First-principles data

BeO (P42/mnm) | PBEsol | volume of the conventional unit cell (Z = 4): 57.19 Å³
RbK2UBr6 (R3) | r2SCAN+U | unit cell volume (hexagonal axes, 30 atoms): 1245 Å³
Li₂TaNbO₆ (C2/m, monoclinic) | MACE-MPA-0 (machine-learned potential) | unit cell volume (40 atoms): 504.2 Å³ | volume per atom: 12.60 Å³
BaAgIn (P6̄m2, hexagonal) | r2SCAN | unit cell volume: 96.48 Å³ | number of atoms in the cell: 3 | volume per atom: 32.16 Å³
potassium sodium hexafluorosilicate (F4̄3m, cubic) | r2SCAN | unit cell volume: 497.2 Å³ | number of formula units Z: 4 | volume per atom: 13.81 Å³
Rb₂ThBr₂Cl₄ (I4/mmm, tetragonal) | r2SCAN+rVV10 | cell volume: 599.2 Å³ | number of atoms in the cell: 18
CdZn2SeTe2 (I-4m2) | Stillinger-Weber (force field) | unit-cell volume: 337.6 Å³ | number of atoms in the cell: 12
K₂Tl₂V₂O₇ (P3̄m1, trigonal) | r2SCAN | volume of the conventional unit cell: 230.1 Å³ | number of formula units Z: 1 | volume per atom: 17.70 Å³
matlockite-type BaFCl (P4/nmm) | PBEsol+D3 | volume of the conventional unit cell (Z = 2): 133.9 Å³ | volume per atom: 22.31 Å³
MoW₂Al (Imm2, orthorhombic) | EAM (force field) | unit cell volume: 130.6 Å³ | number of atoms in the cell: 8
Sc₅InN₆ (P2/m, monoclinic) | PBEsol | unit cell volume (12 atoms): 136.6 Å³
yttrium hexaboride (Pm3̄m, cubic) | r2SCAN | volume of the conventional unit cell (Z = 1): 68.39 Å³
Li₅Mn₃Fe₂O₁₀ (P1̄, triclinic) | r2SCAN+U | unit cell volume (Z = 1): 182.4 Å³
Ca₄TiAs₄ (P2₁2₁2₁, orthorhombic) | r2SCAN | unit cell volume (Z = 4): 904.3 Å³
TiMo2Ge6 (C222) | r2SCAN | volume of the conventional unit cell (Z = 2): 274.8 Å³
NaAgAs₂Te₄ (C2/m, monoclinic) | r2SCAN+rVV10 | conventional cell volume (Z = 2): 438.1 Å³